compound & space group & theory & optical reflectivity at a wavelength of 633 nm [%] & visible light transmittance of a film 10 nm thick [%] & polarised reflectance contrast ΔR at 633 nm [points] & mean interband contribution to Im ε between 800 and 2500 nm & average 700–1350 nm optical absorption per particle volume for a small spherical nanoparticle in water [μm² per μm³] & average 400–700 nm optical absorption per particle volume for a small spherical nanoparticle in water [μm² per μm³] \\
\hline
calcium nickel germanide CaNi$_2$Ge$_2$ & I4/mmm & r²SCAN & 44 & 45 & 8 & 21.1 & 8.7 & 22.2 \\